{"compound": "KNi₃AlSi₃O₁₀(OH)₂", "space_group": "No. 1", "method": "HSE", "magnitude of the largest Ni magnetic moment within atomic spheres [Bohr magnetons]": 1.72, "magnitude of the largest O magnetic moment within atomic spheres [Bohr magnetons]": 0.13}
{"compound": "hexagonal BaTiO3", "space_group": "P63/mmc", "method": "r²SCAN with HSE06 band edges", "remark": "The perfect crystal gains by a distortion that a defect or a carrier set off in another calculation, so it is probably unstable at 0 K, and these numbers are for the undistorted form", "p-type doping limit above the VBM [eV]": 1.31, "n-type doping limit below the CBM [eV]": -0.79}
{"compound": "Ta₃Pd₂", "space_group": "No. 139", "system": "+1% equibiaxial strain in (001)", "method": "SevenNet-0 (machine-learned potential)", "lowest ω_opt(Γ) (< 0 if imaginary) [cm-1]": 75.64}
{"compound": "V₂RuRh₃", "space_group": "No. 10", "method": "r²SCAN", "ρλ product along the least favorable axis [×10⁻¹⁶ Ω m²]": 19.1}